Simulation summary

[r2SCAN+rVV10] AuIn₆Bi₂ (No. 10): CIELAB lightness L* = 86, a* (CIELAB colour) = 1, CIELAB b* = 0.00, CIELAB chroma C* = 1
[r²SCAN] Ba₂RhPt₃As₄ (No. 115): CIELAB lightness L* = 71, a* (CIELAB colour) = 4, CIELAB b* = 9, CIELAB chroma C* = 10
[r²SCAN] Ag₂MgTeS₄ (No. 74): CIELAB lightness L* = 76, a* (CIELAB colour) = -1, CIELAB b* = -6, CIELAB chroma C* = 6
[r2SCAN+rVV10] Ba₃Pt₂ (No. 166): CIELAB lightness L* = 57, a* (CIELAB colour) = -1, CIELAB b* = -12, CIELAB chroma C* = 12
[r²SCAN] Sr₂Pt₆GeP (No. 59): CIELAB lightness L* = 76, a* (CIELAB colour) = -3, CIELAB b* = -1, CIELAB chroma C* = 3
[r²SCAN] Ca₂AuZn₇ (No. 115): CIELAB lightness L* = 92, a* (CIELAB colour) = -2, CIELAB b* = 9, CIELAB chroma C* = 9
[r²SCAN] SrLaPd4In2 (P-6m2): CIELAB lightness L* = 73, a* (CIELAB colour) = 8, CIELAB b* = 5, CIELAB chroma C* = 9
[r²SCAN] Mn₂Pd₃In (No. 65): CIELAB lightness L* = 80, a* (CIELAB colour) = 0.00, CIELAB b* = -1, CIELAB chroma C* = 1
[r²SCAN] Cu₄In₃Sn (No. 25): CIELAB lightness L* = 89, a* (CIELAB colour) = -2, CIELAB b* = 0.00, CIELAB chroma C* = 2
[r²SCAN] Y₅Ni₂Al₃ (No. 63): CIELAB lightness L* = 77, a* (CIELAB colour) = 0.00, CIELAB b* = 5, CIELAB chroma C* = 5
[r²SCAN] Li₄Y₃ThS₈ (No. 166): CIELAB lightness L* = 45, a* (CIELAB colour) = -2, CIELAB b* = -9, CIELAB chroma C* = 9
[r²SCAN] Pd₃CuSb₈ (No. 148): CIELAB lightness L* = 84, a* (CIELAB colour) = 0.00, CIELAB b* = -2, CIELAB chroma C* = 2
[r²SCAN] CaLaZn₄ (No. 71): CIELAB lightness L* = 83, a* (CIELAB colour) = 3, CIELAB b* = 4, CIELAB chroma C* = 5
[r²SCAN] AgCuSe (No. 12): CIELAB lightness L* = 63, a* (CIELAB colour) = 3, CIELAB b* = -4, CIELAB chroma C* = 5
[r²SCAN] Sr₃Cu₂Sn₇ (No. 65): CIELAB lightness L* = 82, a* (CIELAB colour) = 2, CIELAB b* = 4, CIELAB chroma C* = 5
[r²SCAN] Mg₂Ni₃Si₂ (No. 51): CIELAB lightness L* = 80, a* (CIELAB colour) = 1, CIELAB b* = 9, CIELAB chroma C* = 9
[r²SCAN] YbPdIn₄ (No. 63): CIELAB lightness L* = 86, a* (CIELAB colour) = 0.00, CIELAB b* = 1, CIELAB chroma C* = 1
[r²SCAN] La2CuAu3Si4 (P-4m2): CIELAB lightness L* = 76, a* (CIELAB colour) = -2, CIELAB b* = -1, CIELAB chroma C* = 2
[r2SCAN+rVV10] Bi₃Te (No. 25): CIELAB lightness L* = 95, a* (CIELAB colour) = 1, CIELAB b* = -1, CIELAB chroma C* = 1
[r²SCAN] Ba2Au2Ge (C2/m): CIELAB lightness L* = 75, a* (CIELAB colour) = -4, CIELAB b* = 15, CIELAB chroma C* = 15
[r²SCAN] SrRuIrSi₂ (No. 119): CIELAB lightness L* = 72, a* (CIELAB colour) = -1, CIELAB b* = 9, CIELAB chroma C* = 9
[r²SCAN] Sc₆CSe₃S₂ (No. 12): CIELAB lightness L* = 53, a* (CIELAB colour) = 11, CIELAB b* = -4, CIELAB chroma C* = 11
[r²SCAN] Y2Au3Ga6 (P-62m): CIELAB lightness L* = 77, a* (CIELAB colour) = 2, CIELAB b* = -7, CIELAB chroma C* = 7
[r²SCAN] Y₂P (No. 62): CIELAB lightness L* = 68, a* (CIELAB colour) = 7, CIELAB b* = 2, CIELAB chroma C* = 7